## Sb3Te2 (space group P-3m1, #164), gap: HSE06, wavelength: 193, period: 100, width: 30, height: 150
r2SCAN+rVV10, with independent particles results
optical constant n of the film at a wavelength of 193 nm: 1.15
extinction coefficient κ of the film at a wavelength of 193 nm: 1.46

## KGaSe2 (space group C2/c, #15), gap: HSE06, wavelength: 193, period: 100, width: 30, height: 150
r2SCAN with the gap of HSE06, with independent particles results
optical constant n of the film at a wavelength of 193 nm: 2.52
extinction coefficient κ of the film at a wavelength of 193 nm: 1.43